Crystal  Symmetry  Functional  n-type DOS effective mass [mₑ]  Conduction band effective density of states Nc at 300 K [per cm³]  E_CB2 − E_CB1 [eV]  Hole effective mass mp* [mₑ]  Hole DOS effective mass [mₑ]  300 K effective density of valence-band states NV [per cm³]
GaAgS2  No. 31  r2SCAN  0.14  1.4e+18  0.97  0.86  1.2  3.4e+19